CoSn-based alloy with site fractions of 6/12 Ni on the Co sublattice and 6/12 Zn on the Sn sublattice | DFT (r2SCAN) (remark: it fails the test of stability) | volume change relative to the constituent elements: -1.93 % | enthalpy of formation: -0.0822 eV/atom | energy relative to competing phases: 0.0823 eV/atom
PdAl | DFT (r2SCAN) | volume change relative to the constituent elements: -6.68 % | enthalpy of formation: -180.2 kJ/mol | energy relative to competing phases: -19.4 kJ/mol
PdSn3-based alloy with site fractions of 4/8 Au on the Pd sublattice and 7/24 In on the Sn sublattice | DFT (r2SCAN) | volume change relative to the constituent elements: -4.68 % | enthalpy of formation: -0.232 eV/atom | energy relative to competing phases: 0.035 eV/atom
Pd7Ga3-based alloy with site fractions of 7/14 Ni on the Pd sublattice and 3/6 Bi on the Ga sublattice | DFT (r2SCAN) (remark: it fails the test of stability) | volume change relative to the constituent elements: -14.9 % | enthalpy of formation: -0.155 eV/atom | energy relative to competing phases: 0.19 eV/atom
CoGa3(s) | DFT (r2SCAN) | volume change relative to the constituent elements: -10.4 % | enthalpy of formation: -75.2 kJ/mol | energy relative to competing phases: -39.6 kJ/mol | Young's modulus: 178 GPa | bulk modulus: 114 GPa | shear modulus: 72 GPa
PdSn4 with 2/4 substitution of Pd atoms by Co | DFT (r2SCAN) | volume change relative to the constituent elements: -5.92 % | enthalpy of formation: -0.134 eV/atom | energy relative to competing phases: -0.0052 eV/atom
PtIn2 with 3/7 substitution of Pt atoms by Ag | DFT (r2SCAN) | volume change relative to the constituent elements: -1.10 % | enthalpy of formation: -0.371 eV/atom | energy relative to competing phases: -0.0050 eV/atom
Ni5Al3 with Cu on 5 of 15 Ni sites | DFT (r2SCAN) | volume change relative to the constituent elements: -8.33 % | enthalpy of formation: -0.476 eV/atom | energy relative to competing phases: 0.040 eV/atom